Within PBE+D3(BJ), tetragonal HgInO$_2$ (space group P4mm) is found to have a unit cell volume of 65.13 Å³, a number of formula units Z of 1 and a volume per atom of 16.28 Å³. Within r²SCAN, rhombohedral AlHf$_6$O$_9$N$_3$ (space group R3) is found to have a cell volume (hexagonal axes, 57 atoms) of 646.4 Å³. trigonal SrAlGaGe$_2$O$_8$ (space group P3) was studied in GGA-PBEsol, where its unit cell volume (13 atoms) equals 193.5 Å³. V2Ti3Si4 (space group P21/c) was studied in GGA-PBEsol, where its volume of the conventional unit cell equals 253.9 Å³, its number of atoms in the cell equals 18 and its volume per atom equals 14.10 Å³. Within r²SCAN, tetragonal ScPd$_5$Zn$_2$ (space group I4/mmm) is found to have a volume of the unit cell of 237.8 Å³ and a number of formula units Z of 2. marcasite-type ruthenium diantimonide was studied in optB88-vdW, where its unit-cell volume equals 132.1 Å³ and its number of formula units Z equals 2. hexagonal close-packed yttrium was studied in GGA-PBE, where its unit cell volume equals 65.70 Å³ and its number of atoms in the cell equals 2. Within HSE, monoclinic SrCaSn$_2$S$_4$ (space group P2/m) is found to have a unit-cell volume (8 atoms) of 202.9 Å³. Within HSE03, HfZr3CN3 (space group Pm-3m) is found to have a volume of the conventional unit cell of 96.42 Å³ and a number of formula units Z of 1. Within LDA, tetragonal CsAgC$_2$ (space group P4/mmm) is found to have a cell volume (4 atoms) of 110.8 Å³. Within PET-OMat-S (machine-learned potential), TaCu (space group Pm-3m) is found to have a unit cell volume (Z = 1) of 30.21 Å³. Within r²SCAN, Sr2Pt2Be (space group Immm) is found to have a conventional cell volume of 222.9 Å³ and a number of atoms in the cell of 10. Within r²SCAN, rhombohedral RuIO$_6$ (space group R$\bar{3}$) is found to have a unit cell volume (hexagonal axes) of 269.3 Å³ and a number of formula units Z of 3. tetragonal Cs$_2$MoCl$_4$IBr (space group I4mm) was studied in MACE-MPA-0 (machine-learned potential), where its unit cell volume (18 atoms) equals 684.9 Å³. Within GAM, cubic ZrFeRh$_4$ (space group F$\bar{4}$3m) is found to have a volume of the unit cell (Z = 4) of 385.8 Å³. AuCd-type MoPt was studied in PET-MAD-S 1.6 (machine-learned potential), where its unit cell volume (4 atoms) equals 60.45 Å³.